DFT results

K$_2$Mg$_2$Al$_2$OHF$_{11}$ (P2$_1$2$_1$2$_1$, #19), (111) facet by r2SCAN (remark: perhaps lowered by a distortion) -> surface energy per unit area 0.6 J/m2
CsSb (P2$_1$/c, #14), (10$\bar{2}$) facet by r²SCAN+rVV10 -> surface energy per unit area 0.2 J/m2
CoMnB$_3$ (Cmcm, #63), (170) facet by r2SCAN -> surface energy per unit area 2.1 J/m2
Ni3B (Pnma), (301) surface, no spin by r²SCAN+rVV10 -> surface energy per unit area 3.1 J/m2
CrSr$_3$N$_3$ (P6$_3$/m, #176), (10$\bar{1}$1) facet, ISPIN = 1 by r2SCAN -> surface energy per unit area 0.8 J/m2
RhBa (Cmcm, #63), (010) facet by r²SCAN+rVV10 -> surface energy per unit area 0.5 J/m2
CuBa$_2$O$_3$ (Immm, #71), (100) facet by r²SCAN+rVV10 -> surface energy per unit area 0.6 J/m2
AlSc$_2$ (P6$_3$/mmc, #194), (0001) facet, terminated by half a layer of Sc, with ScAl beneath by r2SCAN -> surface energy per unit area 1.6 J/m2
Sm2RhCu (P21/m), (100) surface by r2SCAN -> surface energy per unit area 0.9 J/m2
Ca3AlSb3 (Pnma), (100) surface by r2SCAN -> surface energy per unit area 0.5 J/m2
VCs$_8$As$_{14}$O$_3$F (P1, #1), (011) facet by r²SCAN+rVV10 (remark: perhaps lowered by a distortion) -> surface energy per unit area 0.2 J/m2
Sn$_4$Au$_3$ (C2/m, #12), (100) facet, 11.3 Å slab by WC (remark: doubtful: it includes the strain energy of another functional's geometry) -> surface energy per unit area 0.9 J/m2
IrBa$_6$O$_2$ (C2/c, #15), (100) facet, terminated by 2 Ba, with Ba beneath by r²SCAN+rVV10 -> surface energy per unit area 0.2 J/m2
Ba3Au(PF6)8 (Fmm2), (113) surface by r2SCAN (remark: perhaps lowered by a distortion) -> surface energy per unit area 0.1 J/m2
CsHgBiF6 (P312), (11-20) surface, 6.2 Å film by r2SCAN -> surface energy per unit area 0.2 J/m2
Rb2SiO3 (Cmce), (041) surface by r2SCAN -> surface energy per unit area 0.3 J/m2
Ni$_2$SrP$_4$ (I4/mmm, #139), (110) facet, ISPIN = 1 by r2SCAN -> surface energy per unit area 0.7 J/m2
Ti$_2$AgLiN$_2$S$_2$ (Pmm2, #25), (001) facet by r2SCAN -> surface energy per unit area 0.4 J/m2
V$_4$Sc$_2$O$_9$ (P$\bar{3}$c1, #165), (01$\bar{1}$1) facet by r2SCAN -> surface energy per unit area 1.5 J/m2
NbLaO$_4$ (I4$_1$/amd, #141), (100) facet by r²SCAN+rVV10 -> surface energy per unit area 0.7 J/m2
Mn$_3$WSc$_2$ (C2/m, #12), (20$\bar{1}$) facet, terminated by half a layer of W, with Sc beneath by r2SCAN -> surface energy per unit area 2.2 J/m2
CoMo$_2$B$_2$ (Immm, #71), (013) facet, ISPIN = 1 by r2SCAN -> surface energy per unit area 3.4 J/m2
spinel Al$_2$CdS$_4$, (311) facet, a different cut by r2SCAN -> surface energy per unit area 0.8 J/m2
Ca2CuO2Cl2 (I4/mmm), (100) surface, 9.6 Å film by PBEsol -> surface energy per unit area 0.9 J/m2
Zr3SnO8 (P-1), (112) surface by r2SCAN -> surface energy per unit area 1.3 J/m2
ZnTi(SO4)3 (R3c), (11-20) surface, ending in 3 O over O, S and S2O3 by r2SCAN -> surface energy per unit area 0.5 J/m2
MoW (Cmmm, #65), (010) facet, MoW-terminated, with MoW beneath by r2SCAN -> surface energy per unit area 3.3 J/m2
Hf$_3$CaB$_8$ (P6/mmm, #191), (21$\bar{3}$1) facet by r2SCAN -> surface energy per unit area 2.8 J/m2
BaGe$_4$O$_9$ (P321, #150), (02$\bar{2}$1) facet by r2SCAN -> surface energy per unit area 1.1 J/m2
AgPd$_4$ (R$\bar{3}$m, #166), (10$\bar{1}$1) facet, 7.1 Å slab by r²SCAN+SOC (remark: doubtful: it includes the strain energy of another functional's geometry) -> surface energy per unit area 1.7 J/m2
Ga$_4$Ag$_2$Sc$_3$ (C2/m, #12), (110) facet, 11.8 Å slab by HISS (remark: doubtful: it includes the strain energy of another functional's geometry) -> surface energy per unit area 1.2 J/m2
Mg$_2$Sc$_2$Y (Cmcm, #63), (011) facet by r2SCAN -> surface energy per unit area 1.1 J/m2